Simulation summary

According to DFT (PBEsol), AgTlSe<sub>2</sub> (I-42d) has a bulk elastic modulus of 50 GPa.

According to DFT (PBEsol), tetragonal PbTiO<sub>3</sub> has a bulk elastic modulus of 82 GPa. In experiments on PbTiO3 (P4mm), the bulk modulus is 88 GPa (tetragonal perovskite, single crystal, Brillouin light scattering).